Computed values

| formula | symmetry | method | bandwidth of the spin-wave dispersion [meV] |
|---|---|---|---|
| RhVTi2 | #123 | r²SCAN | 398 |